Within r2SCAN+rVV10, Mn2Fe6O11 in P1 is found to have a unit cell volume of 196.3 Å³ and a number of formula units Z of 1.
rock-salt HfN in Fm-3m was studied in MS-B86bl, where its unit cell volume equals 92.01 Å³ and its number of formula units Z equals 4.
Within r2SCAN, Ir₃NbCa₂ in P6₃/mmc, hexagonal is found to have a unit cell volume (Z = 2) of 223.2 Å³.
MnBe₂K₂S₄ in I222, orthorhombic was studied in r2SCAN, where its unit cell volume (36 atoms) equals 724.7 Å³.
Within r2SCAN+rVV10, In₂PbTl₂Te₃ in I4cm, tetragonal is found to have a unit cell volume (32 atoms) of 1007 Å³.
Sn₂ZnCdCs₄ in C2/m, monoclinic was studied in LDA, where its unit cell volume equals 638.9 Å³, its number of formula units Z equals 2 and its volume per atom equals 39.93 Å³.
Within r2SCAN, Mo5N4 in Pmm2 is found to have a unit cell volume (Z = 2) of 193.3 Å³.
Ga₄CdSb₄S in R3m, rhombohedral was studied in rev-vdW-DF2, where its unit cell volume (hexagonal axes) equals 861.9 Å³ and its number of formula units Z equals 3.